DFT results

As2MgO8Zn2 (P2_1/c) by r²SCAN -> single-axis rms displacement u_rms (Mg, 0 K) 0.053 Å, single-axis rms displacement u_rms (Zn, 0 K) 0.044 Å, single-axis rms displacement u_rms (As, 0 K) 0.036 Å, single-axis rms displacement u_rms (O, 0 K) 0.060 Å
Ag4P2S7 (C2/c) by r²SCAN -> single-axis rms displacement u_rms (Ag, 0 K) 0.057 Å, single-axis rms displacement u_rms (P, 0 K) 0.048 Å, single-axis rms displacement u_rms (S, 0 K) 0.056 Å
Cl7CsTi2 (P2/c) by r2SCAN+U+rVV10 -> single-axis rms displacement u_rms (Cs, 0 K) 0.051 Å, single-axis rms displacement u_rms (Ti, 0 K) 0.048 Å, single-axis rms displacement u_rms (Cl, 0 K) 0.061 Å
SrZnOS (P63mc) by r²SCAN -> single-axis rms displacement u_rms (Sr, 0 K) 0.043 Å, single-axis rms displacement u_rms (Zn, 0 K) 0.047 Å, single-axis rms displacement u_rms (O, 0 K) 0.058 Å, single-axis rms displacement u_rms (S, 0 K) 0.052 Å
BiGa3(BO3)4 (R32) by r²SCAN -> single-axis rms displacement u_rms (Bi, 0 K) 0.031 Å, single-axis rms displacement u_rms (Ga, 0 K) 0.036 Å, single-axis rms displacement u_rms (B, 0 K) 0.050 Å, single-axis rms displacement u_rms (O, 0 K) 0.055 Å
chalcopyrite As2GeZn (I-42d) by r²SCAN -> single-axis rms displacement u_rms (Zn, 0 K) 0.047 Å, single-axis rms displacement u_rms (Ge, 0 K) 0.041 Å, single-axis rms displacement u_rms (As, 0 K) 0.041 Å
F7K2RbZn2 (I4/mmm) by r²SCAN -> single-axis rms displacement u_rms (Rb, 0 K) 0.045 Å, single-axis rms displacement u_rms (K, 0 K) 0.060 Å, single-axis rms displacement u_rms (Zn, 0 K) 0.041 Å, single-axis rms displacement u_rms (F, 0 K) 0.068 Å
NaH2PO4·2H2O (P2_12_12_1) by r²SCAN -> single-axis rms displacement u_rms (Na, 0 K) 0.070 Å, single-axis rms displacement u_rms (H, 0 K) 0.140 Å, single-axis rms displacement u_rms (P, 0 K) 0.048 Å, single-axis rms displacement u_rms (O, 0 K) 0.072 Å
NiAs-type ScTe (P6_3/mmc) by r2SCAN+rVV10 -> single-axis rms displacement u_rms (Sc, 0 K) 0.050 Å, single-axis rms displacement u_rms (Te, 0 K) 0.037 Å
Ca2MgO6Te (P2_1/c) by r²SCAN -> single-axis rms displacement u_rms (Ca, 0 K) 0.048 Å, single-axis rms displacement u_rms (Mg, 0 K) 0.049 Å, single-axis rms displacement u_rms (Te, 0 K) 0.027 Å, single-axis rms displacement u_rms (O, 0 K) 0.056 Å
HgTe (F-43m) by r2SCAN+rVV10 -> single-axis rms displacement u_rms (Hg, 0 K) 0.051 Å, single-axis rms displacement u_rms (Te, 0 K) 0.044 Å
ordered MgSn0.5Si0.5As2 (I-4) by r2SCAN+rVV10 -> single-axis rms displacement u_rms (Mg, 0 K) 0.061 Å, single-axis rms displacement u_rms (Sn, 0 K) 0.039 Å, single-axis rms displacement u_rms (Si, 0 K) 0.049 Å, single-axis rms displacement u_rms (As, 0 K) 0.044 Å
Ag2MgP2S6 (C2/c) by r2SCAN+rVV10 -> single-axis rms displacement u_rms (Ag, 0 K) 0.056 Å, single-axis rms displacement u_rms (Mg, 0 K) 0.062 Å, single-axis rms displacement u_rms (P, 0 K) 0.047 Å, single-axis rms displacement u_rms (S, 0 K) 0.054 Å
SbSe3Si (R-3) by r2SCAN+rVV10 -> single-axis rms displacement u_rms (Sb, 0 K) 0.045 Å, single-axis rms displacement u_rms (Si, 0 K) 0.051 Å, single-axis rms displacement u_rms (Se, 0 K) 0.047 Å
LaPdIn (P-62m) by r²SCAN -> single-axis rms displacement u_rms (La, 0 K) 0.039 Å, single-axis rms displacement u_rms (Pd, 0 K) 0.044 Å, single-axis rms displacement u_rms (In, 0 K) 0.041 Å
MoO2 (Fm-3m) by r2SCAN+U -> single-axis rms displacement u_rms (Mo, 0 K) 0.028 Å, single-axis rms displacement u_rms (O, 0 K) 0.047 Å
CsYCdTe3 (Cmcm) by r2SCAN+rVV10 -> single-axis rms displacement u_rms (Cs, 0 K) 0.051 Å, single-axis rms displacement u_rms (Y, 0 K) 0.044 Å, single-axis rms displacement u_rms (Cd, 0 K) 0.046 Å, single-axis rms displacement u_rms (Te, 0 K) 0.042 Å
Fe3Ga4 (C2/m) by r²SCAN -> single-axis rms displacement u_rms (Fe, 0 K) 0.041 Å, single-axis rms displacement u_rms (Ga, 0 K) 0.044 Å
Ca3Ga2O12SiSn2 (I4_1/acd) by r²SCAN -> single-axis rms displacement u_rms (Ca, 0 K) 0.046 Å, single-axis rms displacement u_rms (Ga, 0 K) 0.036 Å, single-axis rms displacement u_rms (Sn, 0 K) 0.030 Å, single-axis rms displacement u_rms (Si, 0 K) 0.039 Å, single-axis rms displacement u_rms (O, 0 K) 0.054 Å
BaLi2MnO8V2 (P-3) by r2SCAN+U -> single-axis rms displacement u_rms (Li, 0 K) 0.082 Å, single-axis rms displacement u_rms (Ba, 0 K) 0.038 Å, single-axis rms displacement u_rms (Mn, 0 K) 0.044 Å, single-axis rms displacement u_rms (V, 0 K) 0.038 Å, single-axis rms displacement u_rms (O, 0 K) 0.061 Å
CoRhAsO6 (P-31c) by r2SCAN+U -> single-axis rms displacement u_rms (Co, 0 K) 0.041 Å, single-axis rms displacement u_rms (Rh, 0 K) 0.029 Å, single-axis rms displacement u_rms (As, 0 K) 0.033 Å, single-axis rms displacement u_rms (O, 0 K) 0.051 Å
LaPd3S4 (Pm-3n) by r²SCAN -> single-axis rms displacement u_rms (La, 0 K) 0.036 Å, single-axis rms displacement u_rms (Pd, 0 K) 0.040 Å, single-axis rms displacement u_rms (S, 0 K) 0.048 Å
ordered CdSe0.5S0.5 (P-4m2) by r2SCAN+rVV10 -> single-axis rms displacement u_rms (Cd, 0 K) 0.048 Å, single-axis rms displacement u_rms (Se, 0 K) 0.046 Å, single-axis rms displacement u_rms (S, 0 K) 0.054 Å
TeSe5 (C2) by r2SCAN+rVV10 -> single-axis rms displacement u_rms (Te, 0 K) 0.043 Å, single-axis rms displacement u_rms (Se, 0 K) 0.049 Å
AgHg2PO4 (Pbam) by r²SCAN -> single-axis rms displacement u_rms (Ag, 0 K) 0.047 Å, single-axis rms displacement u_rms (Hg, 0 K) 0.039 Å, single-axis rms displacement u_rms (P, 0 K) 0.042 Å, single-axis rms displacement u_rms (O, 0 K) 0.062 Å
ordered Ba0.5Sr0.5ZnF4 (I-4) by r²SCAN -> single-axis rms displacement u_rms (Ba, 0 K) 0.039 Å, single-axis rms displacement u_rms (Sr, 0 K) 0.042 Å, single-axis rms displacement u_rms (Zn, 0 K) 0.048 Å, single-axis rms displacement u_rms (F, 0 K) 0.073 Å
CrNb3(PO4)6 (R3) by r2SCAN+U -> single-axis rms displacement u_rms (Cr, 0 K) 0.038 Å, single-axis rms displacement u_rms (Nb, 0 K) 0.032 Å, single-axis rms displacement u_rms (P, 0 K) 0.039 Å, single-axis rms displacement u_rms (O, 0 K) 0.062 Å
CdMg2S3 (Fdd2) by r²SCAN -> single-axis rms displacement u_rms (Mg, 0 K) 0.060 Å, single-axis rms displacement u_rms (Cd, 0 K) 0.046 Å, single-axis rms displacement u_rms (S, 0 K) 0.054 Å
As4Ba4Hf (P4_2/nmc) by r2SCAN+rVV10 -> single-axis rms displacement u_rms (Ba, 0 K) 0.043 Å, single-axis rms displacement u_rms (Hf, 0 K) 0.033 Å, single-axis rms displacement u_rms (As, 0 K) 0.048 Å